1. BaMgGe [P4/nmm]: r2SCAN calculated E_g 0.0 eV
2. RhAsSe [Pbca]: r2SCAN calculated E_g 0.8 eV
3. PbRhTiLi [F-43m]: HSE06 calculated E_g 1.4 eV
4. V2Cu2Se3S3 [Pm]: optB88-vdW calculated E_g 0.0 eV
5. HfOI2 [R3m], at 0.5 GPa: HSE06+D3 calculated E_g 1.8 eV
6. AlGa3SbN3 [Pm]: HSE06 calculated E_g 0.0 eV
7. BaAs2O6 [C2/c]: HSE06 calculated E_g 5.0 eV
8. MoW2Ta3LaS12 [P-1]: HSE06 calculated E_g 1.2 eV
9. Bi3O4F [C2]: HSE06 calculated E_g 3.6 eV
10. GaCd2AgO4 [I-42m]: HSE06 calculated E_g 1.1 eV
11. ZnB6N6 [P-1]: HSE06 calculated E_g 0.5 eV
12. W2SrO6 [C2/m]: HSE06 calculated E_g 1.8 eV
13. Cs2Se2S [Cmc21]: HSE06 calculated E_g 1.9 eV
14. Cu2HgSnS3Te [Cm], +1.8% shear strain between [001] and [010]: HSE06 (remark: doubtful) calculated E_g 0.5 eV
15. Pt8Rh2Fe [C2/m]: HSE06 calculated E_g 0.0 eV
16. BiSb2AsO6 [P-1]: HSE06 calculated E_g 3.5 eV